Computed values

Compound & Symmetry & Method & Remark & Net magnetic moment [μB per formula unit] \\
\hline
Li$_{2}$FeCuO$_{4}$ & #119 & PBEsol & other calculations of this phase find no net moment & 3.80 \\
ZrI$_{3}$ & #63 & r2SCAN+D4 & - & 0.00 \\
CoPtB & Fmmm & r2SCAN & another spin order may be lower & 1.55 \\
UCu$_{2}$Ge$_{2}$ & #139 & LDA & other calculations of this phase find no net moment & 2.45 \\
Rb2CuCl4 & Cmce & vdW-DF-cx & in its own antiferromagnetic order & 0.00 \\
Cr$_{2}$MnGe & #225 & r2SCAN & - & 0.99 \\
MoMnP & Pnma & r2SCAN & - & 0.00 \\
Ag$_{6}$CdCl$_{8}$ & #225 & r2SCAN+rVV10 & - & 0.00 \\
Sm$_{2}$OS$_{2}$ & #14 & PBEsol & other calculations of this phase find no net moment & 10.0 \\
HgCd$_{4}$S$_{5}$ & #160 & HSE06+D3 & - & 0.00 \\
Fe$_{2}$VO$_{4}$ & #44 & r2SCAN & - & 2.00 \\
Sr$_{2}$CaPtO$_{6}$ & #14 & r2SCAN & - & 2.0 \\
CoMoO(PO4) & Imma & r2SCAN+U & - & 0.00 \\
cubic BaVO$_{3}$ & - & HSEsol & doubtful & 1.00 \\
VNiGe & P21/m & r2SCAN & - & 0.00 \\
AlB2-type CrB$_{2}$ & - & WC & other calculations of this phase find no net moment & 1.00 \\